Simulation summary

## Ti₆AgSn [P6̄m2, hexagonal]
r²SCAN results
volume: 17.7 Å³ per atom

## VMo2Rh9 [P4/mmm]
r²SCAN results
average Bader volume of V: 9.3 Å3
average Bader volume of Mo: 12.5 Å3
average Bader volume of Rh: 14.6 Å3

## AuAsO3 [C2/m], holes
HSE06 + SOC results
thermopower S with 1e+18 carriers/cm³ at 600 K: -43 μV/K
thermopower S with 1e+19 carriers/cm³ at 600 K: 300 μV/K
thermopower S with 1e+20 carriers/cm³ at 600 K: 188 μV/K
thermopower S with 1e+21 carriers/cm³ at 600 K: 58 μV/K

## D019 WCo₃ [P6₃/mmc, hexagonal]
r²SCAN results
magnetic moment: 0.00 μB/atom

## La4Ti5Si4O22 [C2/m]
HSE06 results
remark: the magnetic order is undecided
magnetic moment: 0.06 μB/atom

## MnPdCuGa [F-43m]
r²SCAN results
orbital-resolved DOS at E_F for Mn 3d (eV⁻¹ per Mn atom): 0.38
orbital-resolved DOS at E_F for Pd 4d (eV⁻¹ per Pd atom): 0.20
orbital-resolved DOS at E_F for Cu 3d (eV⁻¹ per Cu atom): 0.11
orbital-resolved DOS at E_F for Ga 4s (eV⁻¹ per Ga atom): 0.068
orbital-resolved DOS at E_F for Ga 4p (eV⁻¹ per Ga atom): 0.46

## B2 ZrOs
r²SCAN results
Raman efficiency of the strongest peak: 0 ×10⁻⁹ per cm per sr
total Raman efficiency S_tot: 0 ×10⁻⁹ per cm per sr

## RbPu₂F₈ [C2/m, monoclinic]
r2SCAN+U results
Bader partial charge averaged over Rb sites: 0.93 e
Bader partial charge averaged over Pu sites: 2.62 e
Bader partial charge averaged over F sites: -0.77 e